Calculated properties

Calculations on KVO2(SO4)·H2O (space group P212121, no. 19) with r2SCAN yield a per-atom electron population of the occupied K(3p) states of 6.0, a barycentre of the filled part of the K 3p band referenced to the valence band edge E_v of -10.73 eV, a per-atom electron population of the occupied V(3d) states of 2.9, a barycentre of the filled part of the V 3d band referenced to the valence band edge E_v of -3.38 eV, a per-atom electron population of the occupied H(1s) states of 0.3 and a barycentre of the filled part of the H 1s band referenced to the valence band edge E_v of -6.81 eV.
Calculations on C11H13N5O5 (space group P1, no. 1) with r2SCAN+rVV10 yield a per-atom electron population of the occupied C(2p) states of 2.4, a barycentre of the filled part of the C 2p band referenced to the valence band edge E_v of -5.66 eV, a per-atom electron population of the occupied H(1s) states of 0.6, a barycentre of the filled part of the H 1s band referenced to the valence band edge E_v of -5.89 eV, a per-atom electron population of the occupied O(2p) states of 4.7 and a barycentre of the filled part of the O 2p band referenced to the valence band edge E_v of -3.27 eV.
Calculations on Ag1 Cl6 Na2 Sb1 (space group R3, no. 146) with r2SCAN+rVV10 yield a per-atom electron population of the occupied Ag(4d) states of 9.9, a barycentre of the filled part of the Ag 4d band referenced to the valence band edge E_v of -2.07 eV, a per-atom electron population of the occupied Sb(5s) states of 2.0, a barycentre of the filled part of the Sb 5s band referenced to the valence band edge E_v of -7.59 eV, a per-atom electron population of the occupied Sb(5p) states of 1.9 and a per-atom electron population of the occupied Cl(3p) states of 5.6.
With r2SCAN, we obtain for Co1 Ni3 Sc2 Si4 (space group P-4m2, no. 115) a per-atom electron population of the occupied Sc(3d) states of 1.9, an occupied Sc 3d band center relative to the Fermi level of -2.33 eV, a per-atom electron population of the occupied Co(3d) states of 8.0, an occupied Co 3d band center relative to the Fermi level of -2.11 eV, a per-atom electron population of the occupied Ni(3d) states of 8.9 and an occupied Ni 3d band center relative to the Fermi level of -2.73 eV.
Calculations on Co1 Ga5 (space group I4/mcm, no. 140) with r2SCAN yield a per-atom electron population of the occupied Co(3d) states of 8.0, an occupied Co 3d band center relative to the Fermi level of -1.69 eV, a per-atom electron population of the occupied Ga(4s) states of 1.1, an occupied Ga 4s band center relative to the Fermi level of -6.23 eV, a per-atom electron population of the occupied Ga(4p) states of 2.0 and an occupied Ga 4p band center relative to the Fermi level of -4.10 eV.
Calculations on Al1 Mn2 O7 Sr2 Y1 (space group Ima2, no. 46) with r2SCAN+U yield a per-atom electron population of the occupied Y(4d) states of 1.3, a barycentre of the filled part of the Y 4d band referenced to the valence band edge E_v of -4.21 eV, a per-atom electron population of the occupied Mn(3d) states of 5.2, a barycentre of the filled part of the Mn 3d band referenced to the valence band edge E_v of -3.19 eV, a per-atom electron population of the occupied Al(3p) states of 0.7 and a barycentre of the filled part of the Al 3p band referenced to the valence band edge E_v of -5.57 eV.
Calculations on Ga1 Ni2 Sc1 (space group P63/mmc, no. 194) with r2SCAN yield a per-atom electron population of the occupied Ga(4p) states of 2.6 and an occupied Ga 4p band center relative to the Fermi level of -3.16 eV.
Calculations on Ba1 F7 Sb1 (space group P21/c, no. 14) with r2SCAN yield a per-atom electron population of the occupied Ba(5p) states of 5.9, a barycentre of the filled part of the Ba 5p band referenced to the valence band edge E_v of -9.54 eV, a per-atom electron population of the occupied Sb(5s) states of 0.6, a barycentre of the filled part of the Sb 5s band referenced to the valence band edge E_v of -8.80 eV, a per-atom electron population of the occupied Sb(5p) states of 0.8 and a barycentre of the filled part of the Sb 5p band referenced to the valence band edge E_v of -5.78 eV.
Calculations on Ag1 Fe4 Ta1 (space group F-43m, no. 216) with r2SCAN yield a per-atom electron population of the occupied Ta(5d) states of 4.2, an occupied Ta 5d band center relative to the Fermi level of -2.51 eV, a per-atom electron population of the occupied Fe(3d) states of 6.8, an occupied Fe 3d band center relative to the Fermi level of -2.57 eV, a per-atom electron population of the occupied Ag(4d) states of 9.7 and an occupied Ag 4d band center relative to the Fermi level of -5.45 eV.
With r2SCAN, we obtain for Ir1 La2 Ni3 Sn4 (space group P-4m2, no. 115) a per-atom electron population of the occupied La(5d) states of 2.2, an occupied La 5d band center relative to the Fermi level of -2.44 eV, a per-atom electron population of the occupied La(4f) states of 0.2, an occupied La 4f band center relative to the Fermi level of -1.68 eV, a per-atom electron population of the occupied Ni(3d) states of 8.9 and an occupied Ni 3d band center relative to the Fermi level of -1.88 eV.
With r2SCAN, we obtain for Al1 Co3 Y3 (space group Cmcm, no. 63) a per-atom electron population of the occupied Y(4d) states of 2.1, an occupied Y 4d band center relative to the Fermi level of -1.88 eV, a per-atom electron population of the occupied Co(3d) states of 7.9, an occupied Co 3d band center relative to the Fermi level of -2.02 eV, a per-atom electron population of the occupied Al(3p) states of 2.5 and an occupied Al 3p band center relative to the Fermi level of -2.47 eV.
With r2SCAN+U, we obtain for Ba1 Ni1 O4 Y1 (space group I4mm, no. 107) a per-atom electron population of the occupied Ba(5p) states of 5.9, an occupied Ba 5p band center relative to the Fermi level of -10.59 eV, a per-atom electron population of the occupied Y(4d) states of 1.2, an occupied Y 4d band center relative to the Fermi level of -2.73 eV, a per-atom electron population of the occupied Ni(3d) states of 8.1 and an occupied Ni 3d band center relative to the Fermi level of -3.80 eV.
Calculations on Rb2ZrMo3O12 (space group C2/c) with r2SCAN yield a per-atom electron population of the occupied Rb(4p) states of 6.0, a barycentre of the filled part of the Rb 4p band referenced to the valence band edge E_v of -7.94 eV, a per-atom electron population of the occupied Zr(4d) states of 1.7, a barycentre of the filled part of the Zr 4d band referenced to the valence band edge E_v of -3.03 eV, a per-atom electron population of the occupied Mo(4d) states of 3.4 and a barycentre of the filled part of the Mo 4d band referenced to the valence band edge E_v of -3.40 eV.
With r2SCAN, we obtain for B2 Ir5 Mg1 Y2 (space group P4/mbm, no. 127) a per-atom electron population of the occupied Y(4d) states of 2.2, an occupied Y 4d band center relative to the Fermi level of -3.23 eV, a per-atom electron population of the occupied Ir(5d) states of 8.0, an occupied Ir 5d band center relative to the Fermi level of -3.08 eV, a per-atom electron population of the occupied B(2p) states of 2.5 and an occupied B 2p band center relative to the Fermi level of -4.88 eV.
Calculations on Cu1 Fe1 Pt1 Rh1 (space group F-43m, no. 216) with r2SCAN yield a per-atom electron population of the occupied Cu(3d) states of 9.7 and an occupied Cu 3d band center relative to the Fermi level of -2.27 eV.
Calculations on Ge1 Na1 O5 U1 (space group C2/c, no. 15) with r2SCAN+U yield a per-atom electron population of the occupied Ge(4p) states of 0.9, a barycentre of the filled part of the Ge 4p band referenced to the valence band edge E_v of -4.68 eV, a per-atom electron population of the occupied O(2p) states of 4.8 and a barycentre of the filled part of the O 2p band referenced to the valence band edge E_v of -2.96 eV.
Calculations on Cs2 Pu1 S4 Y1 (space group P2/m, no. 10) with r2SCAN+rVV10 yield a per-atom electron population of the occupied Cs(5p) states of 5.9, a barycentre of the filled part of the Cs 5p band referenced to the valence band edge E_v of -9.42 eV, a per-atom electron population of the occupied Y(4d) states of 1.7, a per-atom electron population of the occupied Pu(6d) states of 2.0, a per-atom electron population of the occupied Pu(5f) states of 5.3 and a barycentre of the filled part of the Pu 5f band referenced to the valence band edge E_v of -0.70 eV.
Calculations on CsPbRhF6 (space group Imma) with r2SCAN yield a per-atom electron population of the occupied Cs(5p) states of 6.0, a barycentre of the filled part of the Cs 5p band referenced to the valence band edge E_v of -6.66 eV, a per-atom electron population of the occupied Pb(6s) states of 1.9, a barycentre of the filled part of the Pb 6s band referenced to the valence band edge E_v of -5.65 eV, a per-atom electron population of the occupied Pb(6p) states of 0.7 and a barycentre of the filled part of the Pb 6p band referenced to the valence band edge E_v of -4.44 eV.
With r2SCAN+rVV10, we obtain for Cs2MnSiSe4 (space group Fddd) a per-atom electron population of the occupied Cs(5p) states of 6.0, a barycentre of the filled part of the Cs 5p band referenced to the valence band edge E_v of -8.52 eV, a per-atom electron population of the occupied Mn(3d) states of 5.4, a barycentre of the filled part of the Mn 3d band referenced to the valence band edge E_v of -2.52 eV, a per-atom electron population of the occupied Si(3p) states of 2.3 and a per-atom electron population of the occupied Se(4p) states of 4.8.
With r2SCAN, we obtain for Co1 Ge2 Ni3 (space group P-1, no. 2) a per-atom electron population of the occupied Ge(4p) states of 3.1 and an occupied Ge 4p band center relative to the Fermi level of -4.35 eV.
Calculations on Y6IrIn2 (space group Amm2) with r2SCAN yield a per-atom electron population of the occupied In(5p) states of 2.6 and an occupied In 5p band center relative to the Fermi level of -1.51 eV.
Calculations on In3 S6 Y1 (space group P21/m, no. 11) with r2SCAN yield a per-atom electron population of the occupied Y(4d) states of 1.7, a per-atom electron population of the occupied In(5s) states of 0.9, a barycentre of the filled part of the In 5s band referenced to the valence band edge E_v of -6.07 eV, a per-atom electron population of the occupied In(5p) states of 1.5, a per-atom electron population of the occupied S(3p) states of 4.7 and a barycentre of the filled part of the S 3p band referenced to the valence band edge E_v of -2.33 eV.
With r2SCAN, we obtain for Ag1 N4 Na3 O12 (space group R32, no. 155) a per-atom electron population of the occupied Ag(4d) states of 9.9, a barycentre of the filled part of the Ag 4d band referenced to the valence band edge E_v of -1.05 eV, a per-atom electron population of the occupied N(2p) states of 1.8, a barycentre of the filled part of the N 2p band referenced to the valence band edge E_v of -8.31 eV, a per-atom electron population of the occupied O(2p) states of 4.5 and a barycentre of the filled part of the O 2p band referenced to the valence band edge E_v of -3.69 eV.
Calculations on In1 La2 Pd4 Si3 (space group P-4m2, no. 115) with r2SCAN yield a per-atom electron population of the occupied La(5d) states of 2.1, an occupied La 5d band center relative to the Fermi level of -2.51 eV, a per-atom electron population of the occupied La(4f) states of 0.2, an occupied La 4f band center relative to the Fermi level of -2.08 eV, a per-atom electron population of the occupied Pd(4d) states of 9.2 and an occupied Pd 4d band center relative to the Fermi level of -3.72 eV.
Calculations on LaMgAg2 (space group R-3m) with r2SCAN yield a per-atom electron population of the occupied La(5d) states of 2.6, an occupied La 5d band center relative to the Fermi level of -1.79 eV, a per-atom electron population of the occupied La(4f) states of 0.1, an occupied La 4f band center relative to the Fermi level of -2.00 eV, a per-atom electron population of the occupied Ag(4d) states of 9.8 and an occupied Ag 4d band center relative to the Fermi level of -5.17 eV.
Calculations on Al2 B2 O7 Sn1 (space group R32, no. 155) with r2SCAN yield a per-atom electron population of the occupied Al(3p) states of 0.7, a barycentre of the filled part of the Al 3p band referenced to the valence band edge E_v of -4.24 eV, a per-atom electron population of the occupied Sn(5s) states of 1.9, a barycentre of the filled part of the Sn 5s band referenced to the valence band edge E_v of -3.42 eV, a per-atom electron population of the occupied Sn(5p) states of 0.8 and a barycentre of the filled part of the Sn 5p band referenced to the valence band edge E_v of -3.90 eV.
Calculations on F5 Ra1 Rh1 (space group Immm, no. 71) with r2SCAN yield a per-atom electron population of the occupied Rh(4d) states of 7.1, a barycentre of the filled part of the Rh 4d band referenced to the valence band edge E_v of -2.09 eV, a per-atom electron population of the occupied F(2p) states of 5.6 and a barycentre of the filled part of the F 2p band referenced to the valence band edge E_v of -4.05 eV.
With r2SCAN, we obtain for Ag7 F2 S2 (space group C2/m, no. 12) a per-atom electron population of the occupied Ag(4d) states of 9.8, an occupied Ag 4d band center relative to the Fermi level of -3.83 eV, a per-atom electron population of the occupied S(3p) states of 4.9, an occupied S 3p band center relative to the Fermi level of -3.75 eV, a per-atom electron population of the occupied F(2p) states of 5.7 and an occupied F 2p band center relative to the Fermi level of -3.66 eV.
Calculations on Al1 Mg5 Sc6 (space group Cmmm, no. 65) with r2SCAN yield a per-atom electron population of the occupied Sc(3d) states of 2.0, an occupied Sc 3d band center relative to the Fermi level of -1.01 eV, a per-atom electron population of the occupied Al(3p) states of 3.1 and an occupied Al 3p band center relative to the Fermi level of -1.99 eV.
With r2SCAN, we obtain for Cr1 Mo5 W2 (space group P2/m, no. 10) a per-atom electron population of the occupied W(5d) states of 4.8, an occupied W 5d band center relative to the Fermi level of -3.02 eV, a per-atom electron population of the occupied Mo(4d) states of 5.2, an occupied Mo 4d band center relative to the Fermi level of -2.95 eV, a per-atom electron population of the occupied Cr(3d) states of 5.0 and an occupied Cr 3d band center relative to the Fermi level of -2.24 eV.
Calculations on Ga2 Mg1 Y1 Zn2 (space group P-3m1, no. 164) with r2SCAN yield a per-atom electron population of the occupied Y(4d) states of 2.5, an occupied Y 4d band center relative to the Fermi level of -2.30 eV, a per-atom electron population of the occupied Zn(3d) states of 9.9, an occupied Zn 3d band center relative to the Fermi level of -7.65 eV, a per-atom electron population of the occupied Ga(4s) states of 1.4 and an occupied Ga 4s band center relative to the Fermi level of -6.77 eV.
Calculations on Cs3(HSeO4)(SeO4) (space group P21/m) with r2SCAN yield a per-atom electron population of the occupied Cs(5p) states of 6.0, a barycentre of the filled part of the Cs 5p band referenced to the valence band edge E_v of -5.71 eV, a per-atom electron population of the occupied H(1s) states of 0.4, a barycentre of the filled part of the H 1s band referenced to the valence band edge E_v of -7.00 eV, a per-atom electron population of the occupied Se(4p) states of 1.4 and a barycentre of the filled part of the Se 4p band referenced to the valence band edge E_v of -4.90 eV.